First-principles data

According to DFT (PBEsol), BiCrF6 in R-3 has a volume of the unit cell (hexagonal axes) of 363.6 Å³ and a number of atoms in the cell of 24. According to SOGGA, rhombohedral Cu$_5$Ge in R32, #155 has a volume of the conventional unit cell (hexagonal axes) of 211.7 Å³ and a number of formula units Z of 3. At the PET-OMat-S (machine-learned potential) level, hexagonal HfMn$_5$O$_6$ in P$\bar{6}$, #174 (remark: not the ground state) shows a volume of the conventional unit cell of 150.1 Å³ and a number of formula units Z of 1. At the HSE06 hybrid DFT level, orthorhombic O$_8$Si$_2$V$_3$ in Cmce, #64 shows a unit-cell volume (Z = 4) of 523.1 Å³ and a volume per atom of 10.06 Å³. According to r2SCAN meta-GGA, orthorhombic HfPtSi$_2$ in Cmcm, #63 has a unit cell volume of 258.2 Å³ and a number of formula units Z of 4. At the revPBE level, B2 TmZn shows a unit cell volume of 44.86 Å³, a number of formula units Z of 1 and a volume per atom of 22.43 Å³. At the HSE06 hybrid DFT level, orthorhombic CdMg$_2$Se$_3$ in Immm, #71 shows a volume of the conventional unit cell (Z = 2) of 255.7 Å³. According to r²SCAN+U, orthorhombic CuK$_2$O$_2$ in Immm, #71 has a volume of the conventional unit cell (Z = 2) of 152.4 Å³. At the r2SCAN meta-GGA level, orthorhombic GeLaPd$_2$ in Pnma, #62 shows a volume of the unit cell of 318.1 Å³ and a number of atoms in the cell of 16. At the GAM level, AuInSSe in Cm (remark: doubtful: this method may have relaxed the cell to another structure than the given one) shows a cell volume V (8 atoms) of 239.1 Å³ and a volume per atom of 29.88 Å³. At the HSE06 hybrid DFT level, Ga2AlAsSb2 in P3m1 shows a cell volume V of 162.5 Å³, a number of atoms in the cell of 6 and a volume per atom of 27.09 Å³. According to DFT (PBEsol), Li2GeO3 in Imm2 has a unit cell volume (Z = 2) of 126.1 Å³. At the PET-OMat-S (machine-learned potential) level, rhombohedral H$_4$HfV in R$\bar{3}$m, #166 shows a cell volume (hexagonal axes, Z = 3) of 136.6 Å³ and a volume per atom of 7.591 Å³. According to r2SCAN meta-GGA, orthorhombic AsMn$_3$ in Cmcm, #63 has a volume of the unit cell (16 atoms) of 237.8 Å³ and a volume per atom of 14.86 Å³. At the r2SCAN meta-GGA level, tetragonal GaIr$_5$W$_4$ in P4/mmm, #123 shows a unit-cell volume of 146.7 Å³, a number of formula units Z of 1 and a volume per atom of 14.67 Å³. According to MS2, diamond (carbon) has a volume of the conventional unit cell of 44.77 Å³ and a number of atoms in the cell of 8. According to rev-vdW-DF2, orthorhombic selenium in C222$_1$, #20 has a unit-cell volume of 225.9 Å³, a number of atoms in the cell of 8 and a volume per atom of 28.24 Å³. At the r²SCAN+U level, monoclinic Mo$_2$O$_{11}$TeZn$_3$ in C2/m, #12 shows a cell volume V (Z = 4) of 850.7 Å³ and a volume per atom of 12.51 Å³. According to r2SCAN meta-GGA, Ti3N4 in C2/m has a unit cell volume (14 atoms) of 148.7 Å³ and a volume per atom of 10.62 Å³. At the r2SCAN meta-GGA level, YCo in R-3m shows a volume of the unit cell (hexagonal axes, Z = 6) of 274.7 Å³. According to r2SCAN meta-GGA, orthorhombic Ca$_2$CoN$_2$Ni in Pmmm, #47 has a cell volume V (Z = 1) of 88.62 Å³ and a volume per atom of 14.77 Å³. At the r2SCAN meta-GGA level, YRh6Ge3Si in P-6m2 shows a cell volume of 165.9 Å³ and a number of atoms in the cell of 11. At the r2SCAN meta-GGA level, Cs2NiAs4 in Cccm shows a volume of the conventional unit cell of 906.6 Å³ and a number of formula units Z of 4. According to PET-OMat-S (machine-learned potential), ZrV2C in Cmcm has a unit cell volume (Z = 4) of 207.0 Å³. At the MS2 level, tetragonal HfMg$_2$Pb in P4/mmm, #123 shows a unit cell volume of 85.48 Å³ and a number of formula units Z of 1. According to r²SCAN+rVV10, cubic potassium tetrathiovanadate in I$\bar{4}$3m, #217 has a conventional cell volume of 433.1 Å³ and a number of formula units Z of 2. According to HSE06 hybrid DFT, MgCd3Se4 in P-43m has a unit-cell volume (8 atoms) of 226.1 Å³ and a volume per atom of 28.26 Å³. According to r²SCAN+rVV10, trigonal Bi$_5$ScSn$_3$ in P3m1, #156 has a cell volume (Z = 8) of 2398 Å³. At the PBE+U level, trigonal Mn$_2$Nb$_2$Ni$_2$O$_9$ in P$\bar{3}$c1, #165 shows a volume of the unit cell of 345.0 Å³ and a number of formula units Z of 2. At the r2SCAN meta-GGA level, tetragonal HfO$_4$Pt in I4$_1$md, #109 shows a unit cell volume (24 atoms) of 283.1 Å³ and a volume per atom of 11.80 Å³. At the DFT-LDA level, cubic Cd$_3$Na$_2$Te$_4$ in P$\bar{4}$3m, #215 (remark: doubtful) shows a volume of the unit cell of 286.3 Å³, a number of atoms in the cell of 9 and a volume per atom of 31.82 Å³. At the PET-OMat-S (machine-learned potential) level, tetragonal Cl$_2$Cu$_4$O in I4/mmm, #139 (remark: doubtful: it relaxed to a cell whose proportions differ from the given one's by over 8%) shows a unit cell volume of 222.8 Å³ and a number of formula units Z of 2.